Calculated properties

ScNi2Rh (#123) by DFT-r2SCAN → nearest neighbours (Ni–Ni) 2.63 Å, nearest neighbours (Sc–Rh) 2.63 Å
PdHg4 (#229) by DFT-r2SCAN → nearest neighbours (Pd–Hg) 2.72 Å